First-principles data

We ran r²SCAN on Mo5As4 (space group I4/m) and found that its vibrational free energy (50 K) is 36 meV/atom, its vibrational free energy (100 K) is 34 meV/atom, its vibrational free energy (200 K) is 20 meV/atom, its vibrational free energy (298 K) is -5 meV/atom, its vibrational free energy (600 K) is -124 meV/atom and its vibrational free energy (1000 K) is -340 meV/atom.